First-principles data

Compound	Space group	Theory	Remark	Result
Si$_{4}$Ge$_{3}$C	P$\bar{4}$3m	PET-OMat-S (machine-learned potential)	-	cell volume V 147.5 Å³; number of atoms in the cell 8; volume per atom 18.44 Å³
Zr3Ni12Al	P4/mmm	DFT-r2SCAN	-	cell volume V (Z = 1) 197.4 Å³
trisodium arsenide	P6$_{3}$/mmc	DFT (LDA)	-	cell volume V 186.8 Å³; number of atoms in the cell 8
SrAu2Se2	I41/amd	r²SCAN+rVV10	-	cell volume V (20 atoms) 522.2 Å³; volume per atom 26.11 Å³
HMnO$_{2}$	Pmn2$_{1}$	DFT-r2SCAN	not the ground state	cell volume V 67.95 Å³; number of formula units Z 2; volume per atom 8.494 Å³
LiZnAlF6	P-421m	DFT-r2SCAN	-	cell volume V (18 atoms) 184.3 Å³
Cu$_{2}$KCl$_{4}$F	P$\bar{1}$	DFT-r2SCAN	-	cell volume V 755.5 Å³; number of atoms in the cell 32
ScAlO3 perovskite	Pnma	DFT-PBEsol	-	cell volume V 185.0 Å³; number of formula units Z 4
TiZrN$_{2}$O	Cm	CHGNet 0.3.0 (machine-learned potential)	-	cell volume V 337.9 Å³; number of atoms in the cell 30
RbSbClF$_{3}$	I$\bar{4}$2m	DFT-r2SCAN	-	cell volume V (Z = 8) 1048 Å³
intermetallic SrAg$_{2}$Sn$_{2}$	I4/mmm	PET-OMAD-S (machine-learned potential)	-	cell volume V 247.9 Å³; number of formula units Z 2
tantalum carbide (Ta$_{20}$C$_{19}$)	C2/m	DFT-r2SCAN	-	cell volume V (Z = 2) 883.7 Å³; volume per atom 11.33 Å³
In$_{5}$P$_{3}$AsSb	R3m	DFT-PBE	-	cell volume V (hexagonal axes) 869.1 Å³; number of formula units Z 3; volume per atom 28.97 Å³
cesium hexabromotungstate(V)	R$\bar{3}$m	DFT-r2SCAN	-	cell volume V (hexagonal axes, 24 atoms) 838.3 Å³
hafnium titanium vanadium oxide (HfTiV$_{2}$O$_{8}$)	P2	CHGNet 0.3.0 (machine-learned potential)	-	cell volume V 147.2 Å³; number of formula units Z 1
thallium copper oxide (Tl$_{4}$Cu$_{9}$O$_{8}$)	C2/m	r²SCAN+U+rVV10	-	cell volume V 646.0 Å³; number of atoms in the cell 42; volume per atom 15.38 Å³